Simulation summary

Formula, Space group, Case, Functional, Remark, Result
Pb2Te3, C2/c, electrons, r²SCAN + spin-orbit coupling, "The undoped crystal's own electrons and holes change the coefficient by 10 μV/K or more up to 10¹⁹ per cm³ at 600 K and up to 10²⁰ at 900 K, and the second set's often at heavier doping and lower temperature too. Those values, of which some even have their sign reversed, hang on the gap, and on giving electrons and holes the same relaxation time. r2SCAN usually makes a gap too narrow. HSE06 gives these bands a gap of 0.42 eV", Seebeck coefficient α for a doping density of 1e+18/cm³ at 300 K -445 μV/K; Seebeck coefficient α for a doping density of 1e+19/cm³ at 300 K -259 μV/K; Seebeck coefficient α for a doping density of 1e+20/cm³ at 300 K -102 μV/K; Seebeck coefficient α for a doping density of 1e+21/cm³ at 300 K -32 μV/K
W2SSe3, P3m1, -, r²SCAN+D3(BJ), -, bulk modulus K 56 GPa